r2SCAN+rVV10 with HSE06 band edges predicts that I4/mmm Sr4P2O(001) on Fm-3m MgO(100) has a valence-band offset (film minus the substrate) of 2.77 eV and a conduction-band offset (film minus the substrate) of -2.02 eV. DFT-r2SCAN predicts that KZn(CO3)F in P-6c2, hexagonal (remark: signs depend on the cell's orientation) has a r22 of -0.98 pm/V. DFT-r2SCAN predicts that GeSi2N4 in P21/m has an enthalpy of formation of -0.9 eV atom⁻¹. DFT-HSE06 predicts that NiSc7Br12 (nickel scandium bromide) in R-3, rhombohedral has a calculated bandgap energy of 0.9 eV. r2SCAN with HSE06 band edges predicts that carbon substituting for nitrogen (CN) in Sr2PO3N in Pnma, orthorhombic (optimal growth conditions for forming the defect) has a defect formation energy at mid-gap of 2.54 eV. rVV10 gives C18H4F4N4S4 in P-1 (at 1 GPa) a calculated bandgap energy of 1.0 eV. DFT-HSE06 predicts that spinel CoCr2O4 in Fd-3m, cubic has a largest sphere-integrated Co moment magnitude of 2.50 μ_B and a largest sphere-integrated Cr moment magnitude of 2.47 μ_B. HSE06 + SOC gives mobile holes (h⁺) in Ba3SnP3 (barium tin phosphide) in P21/c, monoclinic a thermoelectric power at 300 K and a carrier density of 1e+18 cm⁻³ of 496 μV/K, a thermoelectric power at 300 K and a carrier density of 1e+19 cm⁻³ of 301 μV/K and a thermoelectric power at 300 K and a carrier density of 1e+20 cm⁻³ of 129 μV/K. DFT-r2SCAN predicts that the Hf-Zr-Cu-Zn compound HfZrCuZn in F-43m, cubic has a mean Bader effective charge QB of Hf of 1.17 e, a mean Bader effective charge QB of Zr of 1.20 e, a mean Bader effective charge QB of Cu of -1.22 e and a mean Bader effective charge QB of Zn of -1.15 e. DFT-r2SCAN gives the (11-20) surface of Cd2TeSe in R3m a surface ionization energy of 5.6 eV. DFT-r2SCAN gives the Mg-Pt-Sn compound Mg5Pt6Sn in Cmmm, orthorhombic a B0 of 144 GPa. HSE12s gives VRuAs in F-43m a calculated bandgap energy of 1.2 eV.